Simulation summary

La<sub>6</sub>GeSb<sub>5</sub> (#12)
functional: r2SCAN+rVV10
cell volume V (Z = 2): 816.7 Å³

gamma-tellurium(IV) oxide
functional: r2SCAN meta-GGA
cell volume V (12 atoms): 190.1 Å³

monoclinic double perovskite Sr<sub>2</sub>HoSbO<sub>6</sub>
functional: r2SCAN meta-GGA
cell volume V (Z = 2): 279.2 Å³

Fe<sub>14</sub>CoNi (#65)
functional: SevenNet-0 (machine-learned potential)
cell volume V: 373.8 Å³
number of atoms in the cell: 32

W<sub>2</sub>IrPt (#25)
functional: SevenNet-l3i5 (machine-learned potential)
cell volume V (4 atoms): 61.54 Å³

Zn5S2SeTe2 (C2221)
functional: DFT (PBE)
cell volume V: 974.7 Å³
number of formula units Z: 4

BaTl<sub>2</sub>S<sub>2</sub> (#166)
functional: r2SCAN+rVV10
cell volume V (hexagonal axes): 463.2 Å³
number of formula units Z: 3

Cd<sub>3</sub>Y<sub>4</sub>Ag (#123)
functional: PET-MAD-S 1.6 (machine-learned potential)
cell volume V: 204.1 Å³
number of atoms in the cell: 8

HgPd<sub>2</sub>Cu<sub>3</sub> (#164)
functional: PET-OMat-S (machine-learned potential)
cell volume V (6 atoms): 87.03 Å³

CsNa2Sb (R3m)
functional: MACE-MPA-0 (machine-learned potential)
cell volume V (hexagonal axes, 12 atoms): 533.4 Å³

Li2BF5 (I41/amd)
functional: DFT (PBEsol)
cell volume V (Z = 4): 323.3 Å³
volume per atom: 10.10 Å³

Sc<sub>3</sub>Pt<sub>2</sub>Ga (#123)
functional: DFT-LDA
cell volume V: 102.4 Å³
number of formula units Z: 1

YIrAl (#74)
functional: DFT (PBEsol)
cell volume V: 214.8 Å³
number of atoms in the cell: 12
volume per atom: 17.90 Å³

Pb<sub>2</sub>GaNbO<sub>6</sub> (#225)
functional: MS0
cell volume V: 501.9 Å³
number of atoms in the cell: 40
volume per atom: 12.55 Å³

Fe<sub>2</sub>NiPt (#123)
functional: r2SCAN meta-GGA
cell volume V: 50.40 Å³
number of formula units Z: 1

DyFe2Ge2 (#139)
functional: DFT (PBE)
cell volume V (10 atoms): 162.3 Å³

RbCsAg3AuP2 (Cm)
functional: PET-OMat-S (machine-learned potential)
cell volume V (Z = 2): 541.7 Å³

ScGaN<sub>2</sub> (#164)
functional: DFT-LDA
cell volume V: 121.2 Å³
number of formula units Z: 3

BaLa<sub>3</sub>Pd (#107)
functional: HSE06 hybrid DFT
cell volume V (Z = 2): 403.1 Å³
volume per atom: 40.31 Å³

Sr3Pd3Au (C2/m)
functional: r2SCAN meta-GGA
cell volume V (28 atoms): 736.4 Å³

ZnGaPS (#160)
functional: PET-OMAD-S (machine-learned potential)
cell volume V (hexagonal axes): 236.8 Å³
number of atoms in the cell: 12
volume per atom: 19.73 Å³

KBiTi<sub>2</sub>O<sub>6</sub> (#107)
functional: r2SCAN meta-GGA
cell volume V: 260.2 Å³
number of formula units Z: 2

AgMg<sub>2</sub>AlS<sub>4</sub> (#121)
functional: r2SCAN+rVV10
cell volume V (Z = 2): 347.8 Å³

BiS<sub>3</sub> (#160)
functional: PBE+D4
cell volume V (hexagonal axes): 289.4 Å³
number of formula units Z: 3